Simulation summary

With rev-vdW-DF2, we obtain for 2H-niobium(IV) selenide a DOS within ~0.4 eV of EF of 0.741 states/eV per atom.